orthorhombic Mg4S2SeTe (Cmmm) was studied in GGA-PBEsol, where its unit cell volume equals 324.3 Å³ and its number of formula units Z equals 2. cubic FeRu2Ta (Fm-3m) was studied in vdW-DF2, where its unit cell volume equals 251.0 Å³ and its number of formula units Z equals 4.